At the PBEsol, at the ground state's structure level, Sr₃AlO₄F (I4/mcm, no. 140) shows an estimated energy of the trivalent cerium 5d state below the bottom of the conduction band of 0.75 eV.
According to r2SCAN meta-GGA, BaPd₂InGe (P4/nmm, no. 129) has an elastic modulus c11 of 108 GPa, an elastic modulus c12 of 49.8 GPa, an elastic modulus c13 of 70.2 GPa, an elastic modulus c33 of 91.6 GPa, an elastic modulus c44 of 30.1 GPa and an elastic modulus c66 of 9.6 GPa.
According to r2SCAN meta-GGA, CaSiP₂ (I-42d, no. 122) has an electron effective mass of 0.64 mₑ.
According to r2SCAN meta-GGA, Sc₆Co₅ (Immm, no. 71) has an average Sc Bader charge of 1.37 e and an average Co Bader charge of -1.64 e.
At the r2SCAN+rVV10 level, K₃NpPu₃S₈ (R-3m, no. 166) shows an effective density of states at the valence band edge at room temperature of 6.9e+19 per cm³, an energy offset ΔE to the next same-spin valence band of 0.00 eV and a depth of the opposite-spin valence-band top below the VBM of 1.84 eV.
According to r2SCAN meta-GGA, GdVOSe₂ (C2/m, no. 12) has a plasma frequency ω_p of 0.33 eV, a root-mean-square Fermi velocity of 1.62 ×10⁵ m/s, an electrical resistivity times electron MFP of 944 ×10⁻¹⁶ Ω m², a minimum plasma energy ħω_p of 0.05 eV, an ω_p,max of 0.46 eV and a figure of merit ρλ along the optimal transport axis of 534 ×10⁻¹⁶ Ω m².
According to r2SCAN+U, Li3Mn2Cl8 (C2/m) has an average Li Bader charge of 0.91 e, an average Mn Bader charge of 1.54 e and an average Cl Bader charge of -0.73 e.
According to AM05, CdLuAsS (R3m) has a minimum optical phonon frequency ω_min at the Γ point (imaginary modes negative) of 31.46 1/cm.
At the r2SCAN meta-GGA level, LaPdAg2 (Cmcm) shows a formation energy from the elements of -0.47 eV/atom.
According to optB86b-vdW, HoB (Cmcm, no. 63) (remark: 4f moments left out) has a total magnetic moment per atom of 0.00 μB per atom.
According to DFT (PBEsol), LaCu₃Ge (Cm, no. 8) has a minimum optical phonon frequency ω_min at the Γ point (imaginary modes negative) of 28.09 1/cm.
At the HSE06+SOC level, electron transport in AlRhF₆ (R-3, no. 148) shows a thermopower at 600 K for a doping level of 1e+18 cm⁻³ of -835 uV/K, a thermopower at 600 K for a doping level of 1e+19 cm⁻³ of -636 uV/K, a thermopower at 600 K for a doping level of 1e+20 cm⁻³ of -438 uV/K and a thermopower at 600 K for a doping level of 1e+21 cm⁻³ of -240 uV/K.
According to r2SCAN meta-GGA, the 119Sn Mössbauer effect in Y₆Ir₂Sn (Immm, no. 71) has a mean isomer shift δ with respect to CaSnO₃ or SnO₂ of 1.78 mm/s.
At the r2SCAN meta-GGA level, LaZrNi₄Ga₂ (P-6m2, no. 187) shows a volume of 16.1 Å³/atom.
According to r2SCAN meta-GGA, RbAlSi (P4/nmm, no. 129) has an Al–Si nearest-neighbor distance of 2.59 Å and a Rb–Si nearest-neighbor distance of 3.43 Å.
At the r2SCAN meta-GGA level, ordered Ga₀.₅Al₀.₅P (P-4m2, no. 115) shows a hull distance of 4 meV per atom, an E_coh of 3.93 eV/atom and a density of 3.23 g/cm³.
According to HSE06+BSE, BaMgC₂O₆ (R-3, no. 148) has a ground-state direct-exciton binding energy of 2.652 eV and a refractive index at 589 nm including excitonic effects of 1.695. Experimentally, BaMgC2O6 (norsethite, R32) has a refractive index of 1.687 (powder, at 589 nm, in the basal plane, second of two ordinary indices reported).
At the r2SCAN meta-GGA level, Y3RuGe3 (C2/m) shows an average Y Bader charge of 1.58 e, an average Ru Bader charge of -1.02 e and an average Ge Bader charge of -1.24 e.
According to r2SCAN meta-GGA, Mn13Fe2 (P-1) has an elastic modulus c11 of 194 GPa, an elastic modulus c12 of 54.0 GPa, an elastic modulus c13 of 4.5 GPa, an elastic modulus c22 of 138 GPa, an elastic modulus c23 of 63.0 GPa and an elastic modulus c33 of 185 GPa.
According to r2SCAN meta-GGA, BaNiGa₂ (Cmcm, no. 63) has an elastic modulus c44 of 24.0 GPa, an elastic modulus c55 of 48.3 GPa and an elastic modulus c66 of 17.4 GPa.
At the r2SCAN meta-GGA level, Cu2AgZn2Al2 (C2/m) shows a Cu 3d projected DOS at the Fermi level (states/eV per Cu atom) of 0.083, an Ag 4d projected DOS at the Fermi level (states/eV per Ag atom) of 0.085, a Zn 3d projected DOS at the Fermi level (states/eV per Zn atom) of 0.010 and an Al 3p projected DOS at the Fermi level (states/eV per Al atom) of 0.34.
At the B3LYP level, monazite NdPO₄ (remark: 4f levels left out) shows a calculated E_g (direct) of 7.71 eV.
According to SOGGA, SrCd₂Hg₆ (Immm, no. 71) has a calculated band gap of 0.00 eV.
At the r2SCAN+U level, InNpVCl6 (P-31c) shows a calculated E_g (direct) of 2.63 eV and a calculated energy gap including spin-orbit interaction of 2.73 eV.
According to r2SCAN meta-GGA, Ac2CuAlO6 (P4/mmm) has an electric field gradient (EFG) V_zz at copper nuclei of 1.98 ×10²¹ V/m², a quadrupole asymmetry parameter for copper of 0.00, a magnitude of the Cu quadrupole coupling constant of 10.5 MHz, a highest Cu NQR frequency of 5.25 MHz, an electric field gradient (EFG) V_zz at aluminum nuclei of -0.26 ×10²¹ V/m² and a quadrupole asymmetry parameter for aluminum of 0.00.
According to HSE06 hybrid DFT, KYPo₂ (R-3m, no. 166) has a calculated band gap of 1.68 eV.
At the r2SCAN meta-GGA level, Sr₂O(CN₂) (Ibam, no. 72) shows a volume of 16.4 Å³/atom.
According to r2SCAN with HSE06 band edges, the As_Si defect in chalcopyrite ZnSiP₂ (I-42d, no. 122) has a ZPL energy for hole capture by the 0 charge state of 1.45 eV, a reorganization energy for hole capture by the q = 0 defect of 0.18 eV, a mean phonon energy E_ph for capture of a hole by the 0 charge state of 40 meV, a Huang–Rhys factor S (lower bound, hole capture, q = 0) of 4.6, a classical energy barrier for hole capture by multiphonon emission at charge 0 of 2.20 eV and a luminescence band maximum for radiative capture of a hole by the defect with charge 0 of 1.27 eV.
At the r2SCAN meta-GGA level, ZnBeSe₂ (I-42d, no. 122) shows a density of 4.88 g/cm³, an energy relative to competing phases of 10 meV per atom and an E_coh of 3.47 eV/atom.
According to MVS, HfNiGa (P-62m, no. 189) (+3% biaxial strain in the (0001) plane, other dimensions held) has a calculated band gap of 0.00 eV.
At the r2SCAN meta-GGA level, CaRhSbO6 (P-31c) shows a Ca 3d projected DOS at the Fermi level (states/eV per Ca atom) of 0.025, a Rh 4d projected DOS at the Fermi level (states/eV per Rh atom) of 0.91, a Sb 5s projected DOS at the Fermi level (states/eV per Sb atom) of 0.013, a Sb 5p projected DOS at the Fermi level (states/eV per Sb atom) of 0.017 and an O 2p projected DOS at the Fermi level (states/eV per O atom) of 0.14.
According to PET-MAD-S 1.6 (machine-learned potential), Rh₂CdSn₃ (Fmmm, no. 69) has a minimum optical phonon frequency ω_min at the Γ point (imaginary modes negative) of -65.88 1/cm.